First-principles data

[hybrid DFT (HSE06)] pseudobrookite Fe2TiO5: highest Fe on-site moment magnitude within atom-centered spheres = 3.95 Bohr magnetons
[hybrid DFT (HSE06)] CaAgBr4 [P21/c]: highest Ag on-site moment magnitude within atom-centered spheres = 0.32 Bohr magnetons, highest Br on-site moment magnitude within atom-centered spheres = 0.14 Bohr magnetons